Simulation summary

Within r2SCAN, Mg(HSO<sub>4</sub>)<sub>2</sub> (P2<sub>1</sub>/c, #14) is found to have a hole mass (at 6° from a) of 2.9 m_e, a hole mass (along b) of 3.3 m_e and a hole mass (at 6° from the normal to the ab plane) of 9.5 m_e.